Simulation summary

- monoclinic NiBiLa$_{2}$O$_{6}$ (P2$_{1}$/c): r²SCAN+U phonon band center 253 cm-1, Θ$_{D}$ from the first moment of the phonon DOS 485 K, largest phonon band gap 0 cm-1, vibrational energy at 0 K 47.0 meV per atom, isochoric specific heat capacity (298 K) 0.337 kJ/(kg K)
- tetragonal WBaO$_{4}$ (I4$_{1}$/amd): r2SCAN barium phonon band centre 104 cm-1, tungsten phonon band centre 193 cm-1, oxygen phonon band centre 427 cm-1